Crystal  Space group  System  Theory  Remark  Result  measured
orthorhombic RuP₂ (101)/cubic CdS (100) interface  -  -  r²SCAN+rVV10  -  work of separation (WoS) 1.58 J m-2; shortest film–substrate distance 2.10 Å; interface dipole Δ -1.21 eV  -
a-Si-N-C (27 at.% N and 10 at.% C, balance Si, 2.537 g/cm3)  -  -  r²SCAN+rVV10  a learned potential made the glass; this method failed its lab check; its conductivities tend to be low  thermal conductivity at 300 K from Allen-Feldman theory 0.863 W/(m K); heat diffusivity at 300 K 0.468 mm²/s  -
cubic GaSb (110)/zinc-blende ZnTe (110) heterojunction  -  -  r²SCAN+rVV10  this method missed its lab check  barrier height for electrons going from ZnTe to GaSb -0.62 eV  the interface of GaSb with ZnTe: conduction band offset = 1.25 eV (in size, crystalline ZnTe on GaSb(110), photoemission)
BaHf₂O₅  C2/m, no. 12  (100) surface plane, top layer O, then BaO and, on the other side, top layer O, then HfO  r²SCAN  -  averaged surface energy E_surf 1.04 J m-2; occupied surface-state energy relative to the VBM 0.22 eV; depth of empty surface states below the conduction band minimum 0.38 eV; azimuthally averaged mean surface stress (tensile > 0) 1.8 N/m  -
Ge₂SeS₃  Cm, no. 8  -  r²SCAN+rVV10 shifted to the HSE06 gap  -  589 nm refractive index along an indicatrix axis inclined at 5° to a 2.20; n (λ = 589 nm, E nearly ⊥ ab) 2.30; nb(589 nm) 2.55  -
K₂ScHBr₆  P-1, no. 2  -  r²SCAN+rVV10  -  3p orbital population per K atom (occupied states) 6.0; K 3p-band center vs. VBM (occupied states) -12.09 eV; 3d orbital population per Sc atom (occupied states) 1.5; 1s orbital population per H atom (occupied states) 0.6; H 1s-band center vs. VBM (occupied states) -5.45 eV; 4p orbital population per Br atom (occupied states) 5.5  -
Pd (111)/WO₃ (−101) (monoclinic tungsten trioxide structure)  -  -  r²SCAN+rVV10 with HSE06 band edges  -  Schottky barrier Φn 0.10 eV  -
NbRhPtPd  I-4m2, no. 119  -  r²SCAN  -  unit cell dimension a 3.946 Å; lattice parameter c 7.785 Å  -